KBr3 (space group R-3m), neutral V_K, Br-rich environment, 32 atoms per supercell by r2SCAN -> defect formation enthalpy ΔH_f 0.38 eV
CrVP4 (space group Cm) by r2SCAN -> plasma energy 0.86 eV, root mean square (RMS) electron velocity on the Fermi surface 1.57 ×10⁵ m/s, λ × ρ_0 135 ×10⁻¹⁶ Ω m², plasma frequency along the direction where it is lowest 0.63 eV, maximum Drude plasma frequency 1.17 eV, resistivity–mean free path product along the best axis 93.8 ×10⁻¹⁶ Ω m²
inverse perovskite InSc3C, neutral V_In, In-rich by r2SCAN -> unrelaxed defect formation energy 4.45 eV
AlAu2Hf3 (space group Fd-3m) by r2SCAN -> g(E_F) 0.59 per eV per atom
PdSe2 (space group Pa-3) by r2SCAN -> bulk modulus B_0 92 GPa
MnTi (space group Pm-3m) by revTPSS -> ρ_calc 6.56 g/cc, total DOS at the Fermi energy 1.00 per eV per atom
HfNi2Sb (space group P6_3/mmc) by r2SCAN -> elastic modulus c11 274 GPa, elastic modulus c12 152 GPa, elastic modulus c13 110 GPa, elastic modulus c33 214 GPa, elastic modulus c44 78.9 GPa
Ti3AlN (100) on top of LiF (100) by r2SCAN+rVV10 -> minimum distance across the interface d_min 2.07 Å, potential step due to the interface dipole 2.00 eV
NbTaCu6Se8 (space group F-43m), at 600 kelvin by r2SCAN -> median mean free path of heat-carrying phonons 69 nm, κ-weighted median phonon speed 1.9 km/s, median τ_ph (heat carriers) 34 ps
Au2TeS (space group Cm) by r2SCAN with spin–orbit coupling (remark: The undoped crystal's own electrons and holes change the coefficient by 10 μV/K or more up to 10²⁰ per cm³ at 300 K, up to 10²¹ at 600 K and up to 10²¹ at 900 K, and the second set's often at heavier doping and lower temperature too. Those values, of which some even have their sign reversed, hang on the overlap, and on giving electrons and holes the same relaxation time. r2SCAN can close a real gap. HSE06 gives these bands no gap) -> Seebeck coefficient S of the undoped material at 300 K along the principal axis of lowest conductivity 47 uV/K, Seebeck coefficient S of the undoped material at 600 K along the principal axis of lowest conductivity 49 uV/K, Seebeck coefficient S of the undoped material at 900 K along the principal axis of lowest conductivity 36 uV/K
LaMgZn2Al (space group I-4m2) by r2SCAN -> Im ε_inter at ħω = 0.5 eV 47, Im ε_inter at ħω = 0.75 eV 49, Im ε_inter at ħω = 1 eV 26, Im ε_inter at ħω = 1.25 eV 21, Im ε_inter at ħω = 1.5 eV 24, Im ε_inter at ħω = 2 eV 22
laurionite-type PbOHI, V_I by r2SCAN with HSE06 band edges -> no-phonon line energy for hole trapping by the defect in charge state 0 2.87 eV, relaxation energy for hole capture in charge state 0 1.01 eV, average phonon energy ⟨ħω⟩ for hole trapping at a defect of charge 0 32 meV, ΔE_b (classical, nonradiative hole capture, q = 0) 0.86 eV, PL peak position for radiative hole capture by the 0 charge state 1.86 eV, free-to-bound emission linewidth at 300 K (hole capture in charge state 0) 0.57 eV
CuAgSr2S2F2 (space group P-4m2) by r2SCAN shifted to the HSE06 gap -> refractive index at 589 nm (E ⊥ c) 2.33, index of refraction along c at a wavelength of 589 nm 2.24
CsDyS4 (space group P4/nbm), As on S's site, in the growth that favours it most by r2SCAN+rVV10 with HSE06 band edges -> formation energy with the Fermi level at midgap 2.22 eV
Al (001)/N-ended tungsten carbide-structured TaN (10−12) interface by r2SCAN+rVV10 -> equilibrium interface separation d_eq 1.11 Å
Al2Ag2Se3S (space group C2), V_Al by r2SCAN with HSE06 band edges -> (−1/−2) level relative to the valence band maximum 1.23 eV, (−1/−2) level's depth below the conduction band minimum 1.28 eV